Q: What does HSE06 give for the cesium mercury tungsten chloride Cs2HgWCl6 (R-3m, rhombohedral)?
A: The computed least direct gap is 1.56 eV.

Task: estimate the r2SCAN result for the Sc-Co-Sn compound ScCoSn (P4/nmm, tetragonal).
Answer: net moment 0.00 μB/atom

Task: estimate the r2SCAN shifted to the HSE06 gap result for Cl2F4HfK2 (C2/m, monoclinic).
Answer: refractive index at long wavelengths 1.56, electronic permittivity 2.42, refractive index at 589 nm 1.57, birefringence at long wavelengths 0.080, birefringence at 589 nm 0.087 and Abbe number 59

Task: estimate the HSE06 result for the barium strontium copper oxide BaSrCu3O5 (Amm2, orthorhombic) (-1% equibiaxial strain in (001)).
Answer: density of states within about 0.2 eV of the Fermi level 0.123 states/eV per atom, energy relative to the unstrained cell -5.422 meV/atom and mean in-plane stress, positive in tension 3.962 GPa

Q: What does r2SCAN+rVV10 give for C19H14O2S3 (P-1, triclinic)?
A: The electron mass (at 17° from b) is 4.2 m_e, the electron mass (at 23° from [101]) is 14 m_e and the electron mass (at 10° from [10−1]) is 30 m_e.

Task: estimate the r2SCAN result for Au5Al3 (Cm).
Answer: nearest neighbours (Au–Al) 2.50 Å

Q: What does r2SCANh give for the cesium cadmium gold sulfide CsCdAuS2 (Cmme, orthorhombic)?
A: The computed band gap is 3.19 eV.
When CsCdAuS2 (phase not stated) is measured, the band gap is 3.0 eV.

Q: What does r2SCAN give for CoIr (P-6m2)?
A: The shear modulus is 147 GPa and the Young's modulus is 376 GPa.

Q: What does PBEsol give for Ta4Pt3 (P6/mmm) (on the lattice of Ta4Co3)?
A: The computed band gap is 0.00 eV.

Task: estimate the r2SCAN+rVV10 result for ordered Mg0.25Hg0.5Cd0.25S (I-42m, tetragonal) (temp. 300 K).
Answer: cubic forces at classical thermal displacements percent of harmonic 26, four phonon percent of heat carrying phonons scattering 39 and tunnelling percent of conductivity 14

Task: estimate the r2SCAN+rVV10 shifted to the HSE06 gap result for ordered Ba0.5Sr2.5As2 (C2/m, monoclinic).
Answer: computed onset above band gap 0.41 eV, onset of direct absorption at 10 per μm 1.93 eV, direct absorption at 589 nm 17 per μm and efficiency of an ideal solar cell 0.5 μm thick by direct absorption 11.4 %

Task: estimate the PBEsol+DMFT result for a (0001) thin film of Fe (~8 Å thick, outermost Fe replaced by Ni).
Answer: computed band gap 0.00 eV

Q: What does r2SCAN give for TiV2PdN (P4/mmm)?
A: The resistivity times mean free path along worst axis is 35.4 ×10⁻¹⁶ Ω m².

Q: What does r2SCAN give for the lanthanum copper zinc germanide La2Cu3ZnGe4 (P-4m2, tetragonal)?
A: The energy of formation is -0.58 eV/atom.

Q: What does r2SCAN give for the 119Sn Mössbauer spectrum of La2Au3ZnSn4 (P-4m2)?
A: The mean isomer shift against CaSnO3 or SnO2 is 1.89 mm/s.

Q: What does r2SCAN give for Ir substituting for Si (IrSi) in a-Si36.36N18.18O45.45 (mean value for the sites sampled) (remark: the same calculation in HSE06 failed its lab check in oxides; a learned potential made the glass)?
A: The transition level above valence band (+1/0) is 0.40 eV, the transition level above valence band (0/-1) is 2.06 eV and the transition level above valence band (-1/-2) is 3.81 eV.